Calculated properties

Ca3InN3(010) surface [Cmcm], outermost layer Ca, subsurface Ca2N3 | r²SCAN | E_surf 0.71 J/m²
Ta11W5Sn(001) surface [P4/nmm] | r2SCAN+rVV10 | E_surf 0.53 J/m²
LaGeH(021) surface [Cmcm] | r²SCAN | E_surf 0.91 J/m²
Pb5CdSe6(010) surface [C2/m], 12.8 Å thick layer | r²SCAN | E_surf 0.34 J/m²
KBaHgSb(110) surface [F-43m], 11.6 Å thick layer | r²SCAN | E_surf 0.37 J/m²
TiV4W(110) surface [C2/m] | r²SCAN | E_surf 2.47 J/m²
ScRuAl(001) surface [P4/nmm] | r²SCAN | E_surf 0.80 J/m²
Zn9C8H12Cl18(203) surface [C2] | r²SCAN | E_surf 0.23 J/m²
LaNb2Al4 [I4/mmm], (100) surface, 10.5 Å film | r²SCAN | E_surf 1.61 J/m²
La4Ni3Ir(001) surface [Pmm2], spin-restricted | r²SCAN | E_surf 0.62 J/m²
BaPbLa2Ga2O8(10-2) surface [P2_1] | r²SCAN | E_surf 0.93 J/m²
CuScTi2N4(01-13) surface [P-3m1] | r²SCAN | E_surf 1.46 J/m²
PdTe2 (palladium ditelluride) [P-3m1], (0001)-oriented surface | r2SCAN+rVV10 | E_surf 0.37 J/m²
TaCoB(012) surface [Pnma] | r²SCAN | E_surf 3.39 J/m²
Fe8Al2Si [C2/m], (010) surface | r²SCAN | E_surf 2.15 J/m²
Rh3Ga7 [Im-3m], (211) surface | r²SCAN | E_surf 1.00 J/m²
MgPd7Sb2As2 [C2/m], (100) surface, 8.1 Å film | r2SCAN+SOC (remark: doubtful: it includes the strain energy of another functional's geometry) | E_surf 0.93 J/m²
Ti3Ni4Si4(121) surface [Immm], spin-restricted | r²SCAN | E_surf 1.97 J/m²
SrPd2Sb(100) surface [Pnma], 11.6 Å thick layer | GGA-PBEsol | E_surf 1.06 J/m²
ordered Hg0.25Cd0.75Te(210) surface [P-43m] | r2SCAN+rVV10 | E_surf 0.37 J/m²
MgFeAlO4(100) surface [P4_122], outermost layer a half layer of Fe, subsurface 2 O | r2SCAN+U | E_surf 1.73 J/m²
CdGeN2 [Pna21], (010) surface | r2SCAN+rVV10 | E_surf 1.85 J/m²
K3LiGe2Si2(010) surface [Pnma] | r²SCAN | E_surf 0.37 J/m²
CsRbCd2MnTe4 [Ima2], (100) surface | r2SCAN+rVV10 | E_surf 0.29 J/m²
C15 Laves phase BaPd2(111) surface [Fd-3m], outermost layer a half layer of Pd, subsurface Ba | r²SCAN | E_surf 0.83 J/m²
RuIrCuAl(110) surface [P4mm], 6.1 Å thick layer | GGA-PBEsol | E_surf 2.38 J/m²
SnVO4(100) surface [Cmmm], outermost layer O, subsurface SnVO2 | r2SCAN+U | E_surf 1.28 J/m²
Na2S4O6·2H2O [C2], (20-1) surface | r2SCAN+rVV10 | E_surf 0.35 J/m²
Ca2ZnN2(110) surface [I4/mmm] | r²SCAN | E_surf 0.69 J/m²
PbBi12O20 sillenite(310) surface | r²SCAN | E_surf 0.58 J/m²
Ti5Os [Cmmm], (100) surface | r²SCAN | E_surf 2.20 J/m²
Ba2AgScO4 [P4/mmm], (210) surface | r²SCAN | E_surf 0.94 J/m²